| crystal | symmetry | method | result |
|---|---|---|---|
| LaCu2Ga5 | Immm | r²SCAN | conventional cell volume (Z = 2) 279.5 Å³ |
| AgCuAuSn | Pmmm | PET-OMat-S (machine-learned potential) | conventional cell volume 71.50 Å³; number of atoms in the cell 4; volume per atom 17.87 Å³ |